1. CaLa$_2$Pd$_4$Sb$_3$ [P-4m2, no. 115]: r2SCAN plasma frequency 2.56 eV, rms electron group velocity at E$_F$ 4.21 ×10⁵ m/s, product of electrical resistivity ρ and carrier mean free path λ 33.6 ×10⁻¹⁶ Ω m², minimum plasma energy ħω_p 2.18 eV, maximum Drude plasma frequency 2.73 eV, electrical resistivity times electron mean free path (ρ·λ) for transport along the best axis 27.8 ×10⁻¹⁶ Ω m²
2. Ni$_2$GeSi [P2$_1$/m, no. 11]: r2SCAN plasma frequency 5.28 eV, rms electron group velocity at E$_F$ 7.08 ×10⁵ m/s, product of electrical resistivity ρ and carrier mean free path λ 13.0 ×10⁻¹⁶ Ω m², minimum plasma energy ħω_p 4.73 eV, maximum Drude plasma frequency 5.55 eV, electrical resistivity times electron mean free path (ρ·λ) for transport along the best axis 11.0 ×10⁻¹⁶ Ω m²
3. ScAgAl$_2$ [P4/mmm, no. 123]: r2SCAN plasma frequency 5.80 eV, rms electron group velocity at E$_F$ 7.30 ×10⁵ m/s, product of electrical resistivity ρ and carrier mean free path λ 11.2 ×10⁻¹⁶ Ω m², minimum plasma energy ħω_p 5.79 eV, maximum Drude plasma frequency 5.81 eV, electrical resistivity times electron mean free path (ρ·λ) for transport along the best axis 11.0 ×10⁻¹⁶ Ω m²
4. ZrTi$_2$ZnC [P4/mmm, no. 123]: r2SCAN plasma frequency 2.14 eV, rms electron group velocity at E$_F$ 2.42 ×10⁵ m/s, product of electrical resistivity ρ and carrier mean free path λ 28.5 ×10⁻¹⁶ Ω m², minimum plasma energy ħω_p 2.02 eV, maximum Drude plasma frequency 2.37 eV, electrical resistivity times electron mean free path (ρ·λ) for transport along the best axis 25.1 ×10⁻¹⁶ Ω m²
5. LaCu$_4$Ga$_8$ [I4/mmm, no. 139]: r2SCAN plasma frequency 5.24 eV, rms electron group velocity at E$_F$ 7.58 ×10⁵ m/s, product of electrical resistivity ρ and carrier mean free path λ 14.4 ×10⁻¹⁶ Ω m², minimum plasma energy ħω_p 5.14 eV, maximum Drude plasma frequency 5.44 eV, electrical resistivity times electron mean free path (ρ·λ) for transport along the best axis 13.2 ×10⁻¹⁶ Ω m²
6. Sc$_2$Ga$_2$Al$_3$ [C2/m, no. 12]: r2SCAN plasma frequency 4.15 eV, rms electron group velocity at E$_F$ 5.12 ×10⁵ m/s, product of electrical resistivity ρ and carrier mean free path λ 15.5 ×10⁻¹⁶ Ω m², minimum plasma energy ħω_p 3.45 eV, maximum Drude plasma frequency 4.55 eV, electrical resistivity times electron mean free path (ρ·λ) for transport along the best axis 12.9 ×10⁻¹⁶ Ω m²
7. PdPt3Zn [P21/m]: r2SCAN plasma frequency 2.96 eV, rms electron group velocity at E$_F$ 2.11 ×10⁵ m/s, product of electrical resistivity ρ and carrier mean free path λ 13.9 ×10⁻¹⁶ Ω m², minimum plasma energy ħω_p 2.61 eV, maximum Drude plasma frequency 3.28 eV, electrical resistivity times electron mean free path (ρ·λ) for transport along the best axis 11.3 ×10⁻¹⁶ Ω m²
8. Ta$_4$Mo$_3$Fe [Pmmm, no. 47]: r2SCAN plasma frequency 4.95 eV, rms electron group velocity at E$_F$ 5.43 ×10⁵ m/s, product of electrical resistivity ρ and carrier mean free path λ 11.9 ×10⁻¹⁶ Ω m², minimum plasma energy ħω_p 3.31 eV, maximum Drude plasma frequency 5.86 eV, electrical resistivity times electron mean free path (ρ·λ) for transport along the best axis 8.66 ×10⁻¹⁶ Ω m²